Calculated properties

| Compound | Space group | System | Method | Result |
|---|---|---|---|---|
| monoclinic Pd₈Ni₂Fe | No. 12 | - | r²SCAN | product of resistivity and electron mean free path along the least favourable axis 16.3 ×10⁻¹⁶ Ω m²; transport spin polarization 58 % |
| Ag2ScInO4 | P-3m1 | - | r²SCAN | EFG tensor eigenvalue Vzz for In 6.19 ×10²¹ V/m²; EFG asymmetry parameter η at the In site 0.00; In quadrupolar coupling constant CQ (absolute value) 116 MHz; highest-frequency In NQR line 19.3 MHz |
| orthorhombic SnCu₂Te₃ | No. 44 | at p = 1 GPa | r2SCAN+D3(BJ) | volume per atom 28 A^3/atom |
| SrMg2Pd2 | I4/mmm | - | r²SCAN | ratio of absorption cross-section to particle volume for a small sphere suspended in water at wavelengths of 400 to 700 nm 39 μm²/μm³; ratio of absorption cross-section to particle volume for a small sphere suspended in water at wavelengths of 700 to 1350 nm 4.1 μm²/μm³ |